DFT results

Fe7Se8 (P3_121) / r2SCAN / Curie temperature: 677 K / mean field temperature: 970 K / Curie Weiss temperature: -627 K / magnon bandwidth: 226 meV / spin wave stiffness: 1720 meV Å² / exchange stiffness: 10 pJ/m; vs experiment: Curie temperature 189 °C (hexagonal 3C)
Ca2ZnRuO6 (C2/m) / r2SCAN / Curie temperature: 197 K / mean field temperature: 251 K / Curie Weiss temperature: 251 K / magnon bandwidth: 93 meV
MgTi3V5O16 (P1) / r2SCAN+U / Curie temperature: 108 K / mean field temperature: 253 K / Curie Weiss temperature: 193 K / magnon bandwidth: 187 meV / spin wave stiffness: 90 meV Å² / exchange stiffness: 0.93 pJ/m
Ti2MnPt (P4/mmm) / r2SCAN / Curie temperature: 1470 K / mean field temperature: 1780 K / Curie Weiss temperature: 1780 K / magnon bandwidth: 421 meV